DFT results

compound; space group; theory; lattice thermal conductivity along a at 300 K by the Boltzmann equation in r2SCAN [W/(m K)]; lattice thermal conductivity along b at 300 K by the Boltzmann equation in r2SCAN [W/(m K)]; lattice thermal conductivity along c at 300 K by the Boltzmann equation in r2SCAN [W/(m K)]; free path beyond which half of the heat is carried at 300 K by the Boltzmann equation in r2SCAN [nm]; mean lattice thermal conductivity with one isotope of each element at 300 K by the Boltzmann equation in r2SCAN [W/(m K)]; share of the heat-carrying phonons' scattering that is by four-phonon collisions at 300 K by the Boltzmann equation in r2SCAN [%]
orthorhombic ZnGeN2; Pna21; r²SCAN; 61.88; 63.81; 66.16; 466.9; 69.02; 4.0